Computed values

Crystal & Symmetry & Functional & Result \\
\hline
TiAgAl$_{3}$ & P3m1 & PET-MAD-S 1.6 (machine-learned potential) & elastic stiffness constant C$_{44}$ 40.99 GPa; Poisson's ratio ν$_{H}$ in the Hill approximation 0.303; v$_{L}$ (polycrystal) 5.981 km s⁻¹; transverse sound velocity v$_{t}$ of the polycrystalline aggregate 3.181 km s⁻¹; θ$_{D}$ from elastic constants 405.0 K \\
HfNi$_{3}$ & Pm$\bar{3}$m & DFT-PBEsol & elastic stiffness constant C$_{44}$ 101.4 GPa; Poisson's ratio ν$_{H}$ in the Hill approximation 0.311; v$_{L}$ (polycrystal) 5.179 km s⁻¹; transverse sound velocity v$_{t}$ of the polycrystalline aggregate 2.711 km s⁻¹; θ$_{D}$ from elastic constants 389.4 K \\
Hf2Re3Fe & R-3m & MACE-MPA-0 (machine-learned potential) & elastic stiffness constant C$_{44}$ 70.39 GPa; Poisson's ratio ν$_{H}$ in the Hill approximation 0.340; v$_{L}$ (polycrystal) 4.638 km s⁻¹; transverse sound velocity v$_{t}$ of the polycrystalline aggregate 2.286 km s⁻¹; θ$_{D}$ from elastic constants 299.2 K \\
ZnAlInTiO$_{6}$ & R3 & MACE-MPA-0 (machine-learned potential) & elastic stiffness constant C$_{44}$ 54.52 GPa; Γ-point frequency of the computational cell's topmost phonon branch 671.8 cm-1; mixing energy relative to ZnIn$_{2}$TiO$_{6}$ and ZnAl$_{2}$TiO$_{6}$ in the R3 structure 21.94 meV per atom; Poisson's ratio ν$_{H}$ in the Hill approximation 0.304; v$_{L}$ (polycrystal) 6.291 km s⁻¹; transverse sound velocity v$_{t}$ of the polycrystalline aggregate 3.336 km s⁻¹ \\